[HSE06 + spin-orbit coupling] As1 Cd1 P1 Si1 (space group Cc), conduction-band electrons: highest power factor over relaxation time (300 K) = 12 ×10¹⁰ W/(m K² s), highest power factor over relaxation time (600 K) = 42 ×10¹⁰ W/(m K² s), highest power factor over relaxation time (900 K) = 76 ×10¹⁰ W/(m K² s)
[HSE06 + spin-orbit coupling] Ca2AuN (space group Cmcm), holes: highest power factor over relaxation time (300 K) = 20 ×10¹⁰ W/(m K² s), highest power factor over relaxation time (600 K) = 24 ×10¹⁰ W/(m K² s), highest power factor over relaxation time (900 K) = 18 ×10¹⁰ W/(m K² s)
[r2SCAN + spin-orbit coupling] As1 Bi3 Te6 (space group R3m), conduction-band electrons (remark: The undoped crystal's own electrons and holes change the coefficient by 10 μV/K or more up to 10¹⁹ per cm³ at 300 K, up to 10¹⁹ at 600 K and up to 10²⁰ at 900 K, and the second set's often at heavier doping and lower temperature too. Those values, of which some even have their sign reversed, hang on the gap, and on giving electrons and holes the same relaxation time. r2SCAN usually makes a gap too narrow. HSE06 gives these bands a gap of 0.07 eV): highest power factor over relaxation time (300 K) = 4.7 ×10¹⁰ W/(m K² s)
[HSE06 + spin-orbit coupling] C12H6N4O2Zn (space group Pc), free holes: highest power factor over relaxation time (300 K) = 5.4 ×10¹⁰ W/(m K² s), highest power factor over relaxation time (600 K) = 10 ×10¹⁰ W/(m K² s), highest power factor over relaxation time (900 K) = 14 ×10¹⁰ W/(m K² s)
[r2SCAN + spin-orbit coupling] tetragonal TlSe (space group I4/mcm), electrons (remark: The undoped crystal's own electrons and holes change the coefficient by 10 μV/K or more up to 10¹⁸ per cm³ at 300 K, up to 10¹⁹ at 600 K and up to 10²⁰ at 900 K, and the second set's often at heavier doping and lower temperature too. Those values hang on the gap, and on giving electrons and holes the same relaxation time. r2SCAN usually makes a gap too narrow. HSE06 gives these bands a gap of 0.44 eV): highest power factor over relaxation time (300 K) = 11 ×10¹⁰ W/(m K² s), highest power factor over relaxation time (600 K) = 32 ×10¹⁰ W/(m K² s), highest power factor over relaxation time (900 K) = 53 ×10¹⁰ W/(m K² s)
[DFT-HSE06] Tm2S3 (space group R-3c), holes: highest power factor over relaxation time (300 K) = 12 ×10¹⁰ W/(m K² s), highest power factor over relaxation time (600 K) = 33 ×10¹⁰ W/(m K² s), highest power factor over relaxation time (900 K) = 47 ×10¹⁰ W/(m K² s)
[r2SCAN + spin-orbit coupling] CuCd2GaSe4 (space group I-42m), electrons (remark: The undoped crystal's own electrons and holes change the coefficient by 10 μV/K or more up to 10¹⁸ per cm³ at 900 K, and the second set's often at heavier doping and lower temperature too. Those values hang on the gap, and on giving electrons and holes the same relaxation time. r2SCAN usually makes a gap too narrow. HSE06 gives these bands a gap of 1.29 eV): highest power factor over relaxation time (300 K) = 1.1 ×10¹⁰ W/(m K² s), highest power factor over relaxation time (600 K) = 3.0 ×10¹⁰ W/(m K² s), highest power factor over relaxation time (900 K) = 5.5 ×10¹⁰ W/(m K² s)
[r2SCAN + spin-orbit coupling] orthorhombic perovskite CaZrS3, conduction-band electrons: highest power factor over relaxation time (300 K) = 26 ×10¹⁰ W/(m K² s), highest power factor over relaxation time (600 K) = 54 ×10¹⁰ W/(m K² s), highest power factor over relaxation time (900 K) = 76 ×10¹⁰ W/(m K² s)